DFT results

At the DFT-r2SCAN level, AgCa2O6Sb in P2_1/m shows an electron occupation of the 2p subshell per oxygen atom of 5.1 and an occupied O 2p band center relative to the valence band maximum of -1.82 eV.
According to r²SCAN+rVV10, C11H8HgI3N3O in C2/m has an electron occupation of the 2p subshell per nitrogen atom of 3.4, an occupied N 2p band center relative to the valence band maximum of -5.13 eV, an electron occupation of the 1s subshell per hydrogen atom of 0.6, an occupied H 1s band center relative to the valence band maximum of -6.26 eV, an electron occupation of the 5p subshell per iodine atom of 5.3 and an occupied I 5p band center relative to the valence band maximum of -1.68 eV.
At the DFT-r2SCAN level, FePd5Zn4 in P4/mmm shows an electron occupation of the 3d subshell per iron atom of 6.5, a centroid of the occupied Fe 3d PDOS (E_F = 0) of -3.75 eV, an electron occupation of the 4d subshell per palladium atom of 9.5, a centroid of the occupied Pd 4d PDOS (E_F = 0) of -3.42 eV, an electron occupation of the 3d subshell per zinc atom of 10 and a centroid of the occupied Zn 3d PDOS (E_F = 0) of -7.51 eV.
According to DFT-r2SCAN, Ge3Ni2Y in I4/mmm has an electron occupation of the 4d subshell per yttrium atom of 2.2, a centroid of the occupied Y 4d PDOS (E_F = 0) of -2.84 eV, an electron occupation of the 3d subshell per nickel atom of 8.9, a centroid of the occupied Ni 3d PDOS (E_F = 0) of -2.23 eV, an electron occupation of the 4s subshell per germanium atom of 1.4 and a centroid of the occupied Ge 4s PDOS (E_F = 0) of -9.07 eV.
At the DFT-r2SCAN level, NaSrB5O9 in P21/c shows an electron occupation of the 2p subshell per boron atom of 1.1, an occupied B 2p band center relative to the valence band maximum of -4.91 eV, an electron occupation of the 2p subshell per oxygen atom of 5.0 and an occupied O 2p band center relative to the valence band maximum of -2.84 eV.
According to DFT-r2SCAN, NiSi2Yb in Cmcm has an electron occupation of the 5d subshell per ytterbium atom of 2.2, a centroid of the occupied Yb 5d PDOS (E_F = 0) of -3.94 eV, an electron occupation of the 4f subshell per ytterbium atom of 13.6, a centroid of the occupied Yb 4f PDOS (E_F = 0) of -0.38 eV, an electron occupation of the 3d subshell per nickel atom of 8.9 and a centroid of the occupied Ni 3d PDOS (E_F = 0) of -2.66 eV.
At the r²SCAN+rVV10 level, AsHgSbSn3 in P2_1/m shows an electron occupation of the 5d subshell per mercury atom of 9.9, a centroid of the occupied Hg 5d PDOS (E_F = 0) of -7.57 eV, an electron occupation of the 5s subshell per tin atom of 1.7, a centroid of the occupied Sn 5s PDOS (E_F = 0) of -6.85 eV, an electron occupation of the 5p subshell per tin atom of 2.4 and a centroid of the occupied Sn 5p PDOS (E_F = 0) of -3.43 eV.
At the DFT-r2SCAN level, GaIr5Sc2Si2 in P4/mbm shows an electron occupation of the 4p subshell per gallium atom of 2.4, a centroid of the occupied Ga 4p PDOS (E_F = 0) of -4.12 eV, an electron occupation of the 3p subshell per silicon atom of 2.8 and a centroid of the occupied Si 3p PDOS (E_F = 0) of -5.46 eV.
According to DFT-r2SCAN, Ge2Pt2RhY in P-3m1 has an electron occupation of the 4d subshell per yttrium atom of 2.0, a centroid of the occupied Y 4d PDOS (E_F = 0) of -2.83 eV, an electron occupation of the 4d subshell per rhodium atom of 8.4, a centroid of the occupied Rh 4d PDOS (E_F = 0) of -2.42 eV, an electron occupation of the 5d subshell per platinum atom of 8.9 and a centroid of the occupied Pt 5d PDOS (E_F = 0) of -4.15 eV.
At the r²SCAN+U level, MnO6PdTe in P-31c shows an electron occupation of the 3d subshell per manganese atom of 5.1, an occupied Mn 3d band center relative to the valence band maximum of -2.21 eV, an electron occupation of the 4d subshell per palladium atom of 7.9, an occupied Pd 4d band center relative to the valence band maximum of -4.13 eV, an electron occupation of the 5s subshell per tellurium atom of 0.7 and an occupied Te 5s band center relative to the valence band maximum of -10.18 eV.
At the r²SCAN+U level, F6In2NaV in R-3m shows an electron occupation of the 2p subshell per fluorine atom of 5.6 and an occupied F 2p band center relative to the valence band maximum of -4.69 eV.
At the r²SCAN+rVV10 level, As2CuK5 in P6_3/mmc shows an electron occupation of the 3p subshell per potassium atom of 6.0, an occupied K 3p band center relative to the valence band maximum of -14.98 eV, an electron occupation of the 3d subshell per copper atom of 9.8, an occupied Cu 3d band center relative to the valence band maximum of -2.07 eV, an electron occupation of the 4s subshell per arsenic atom of 1.8 and an occupied As 4s band center relative to the valence band maximum of -9.35 eV.
According to r²SCAN+rVV10, BiLa2Mg in P4/mmm has an electron occupation of the 5d subshell per lanthanum atom of 2.4, a centroid of the occupied La 5d PDOS (E_F = 0) of -1.62 eV, an electron occupation of the 4f subshell per lanthanum atom of 0.1, a centroid of the occupied La 4f PDOS (E_F = 0) of -1.32 eV, an electron occupation of the 6s subshell per bismuth atom of 1.6 and a centroid of the occupied Bi 6s PDOS (E_F = 0) of -10.89 eV.
According to DFT-r2SCAN, La12Fe6Sn in Im-3 has an electron occupation of the 5s subshell per tin atom of 1.4, a centroid of the occupied Sn 5s PDOS (E_F = 0) of -7.15 eV, an electron occupation of the 5p subshell per tin atom of 3.0 and a centroid of the occupied Sn 5p PDOS (E_F = 0) of -1.79 eV.
At the r²SCAN+rVV10 level, Br2ClK5O in Immm shows an electron occupation of the 3p subshell per potassium atom of 6.0, an occupied K 3p band center relative to the valence band maximum of -14.35 eV, an electron occupation of the 2p subshell per oxygen atom of 5.4, an occupied O 2p band center relative to the valence band maximum of -0.65 eV, an electron occupation of the 4p subshell per bromine atom of 5.7 and an occupied Br 4p band center relative to the valence band maximum of -3.75 eV.
According to r²SCAN+rVV10, K2TcI4Br2 in C2/m has an electron occupation of the 4p subshell per bromine atom of 5.4 and an occupied Br 4p band center relative to the valence band maximum of -2.30 eV.
According to DFT-r2SCAN, CuLaPtSn2 in P4/nmm has an electron occupation of the 5d subshell per lanthanum atom of 2.1, a centroid of the occupied La 5d PDOS (E_F = 0) of -2.36 eV, an electron occupation of the 4f subshell per lanthanum atom of 0.2, a centroid of the occupied La 4f PDOS (E_F = 0) of -1.65 eV, an electron occupation of the 5d subshell per platinum atom of 9.0 and a centroid of the occupied Pt 5d PDOS (E_F = 0) of -3.76 eV.
According to DFT-r2SCAN, Fr2IrNa2O4 in C2/m has an electron occupation of the 5d subshell per iridium atom of 6.7, an occupied Ir 5d band center relative to the valence band maximum of -3.81 eV, an electron occupation of the 2p subshell per oxygen atom of 5.1 and an occupied O 2p band center relative to the valence band maximum of -3.05 eV.
According to DFT-r2SCAN, PdS2Sr in Cmcm has an electron occupation of the 4d subshell per palladium atom of 8.9, an occupied Pd 4d band center relative to the valence band maximum of -2.76 eV, an electron occupation of the 3p subshell per sulfur atom of 4.9 and an occupied S 3p band center relative to the valence band maximum of -2.91 eV.
According to r²SCAN+rVV10, Rb4LaAc3S8 in R-3m has an electron occupation of the 4p subshell per rubidium atom of 6.0, an occupied Rb 4p band center relative to the valence band maximum of -9.66 eV, an electron occupation of the 5d subshell per lanthanum atom of 1.7, an electron occupation of the 4f subshell per lanthanum atom of 0.2, an occupied La 4f band center relative to the valence band maximum of -0.42 eV and an electron occupation of the 6d subshell per actinium atom of 1.8.
At the DFT-r2SCAN level, Al2NbV2 in C2/m shows an electron occupation of the 4d subshell per niobium atom of 4.5, a centroid of the occupied Nb 4d PDOS (E_F = 0) of -1.98 eV, an electron occupation of the 3d subshell per vanadium atom of 3.9, a centroid of the occupied V 3d PDOS (E_F = 0) of -1.38 eV, an electron occupation of the 3p subshell per aluminum atom of 2.3 and a centroid of the occupied Al 3p PDOS (E_F = 0) of -2.98 eV.
At the r²SCAN+U level, Ag3Cl2CoF6 in P-1 shows an electron occupation of the 4d subshell per silver atom of 9.6, an occupied Ag 4d band center relative to the valence band maximum of -2.63 eV, an electron occupation of the 3d subshell per cobalt atom of 6.6, an occupied Co 3d band center relative to the valence band maximum of -5.47 eV, an electron occupation of the 3p subshell per chlorine atom of 5.4 and an occupied Cl 3p band center relative to the valence band maximum of -2.92 eV.
At the DFT-r2SCAN level, GaIrNiSc in I-4m2 shows an electron occupation of the 4s subshell per gallium atom of 1.2, a centroid of the occupied Ga 4s PDOS (E_F = 0) of -7.53 eV, an electron occupation of the 4p subshell per gallium atom of 2.5 and a centroid of the occupied Ga 4p PDOS (E_F = 0) of -3.82 eV.
At the r²SCAN+U level, CrO10Si4Sr in P4/ncc shows an electron occupation of the 3d subshell per chromium atom of 4.4, an occupied Cr 3d band center relative to the valence band maximum of -0.78 eV, an electron occupation of the 3p subshell per silicon atom of 0.9, an occupied Si 3p band center relative to the valence band maximum of -6.77 eV, an electron occupation of the 2p subshell per oxygen atom of 5.2 and an occupied O 2p band center relative to the valence band maximum of -4.77 eV.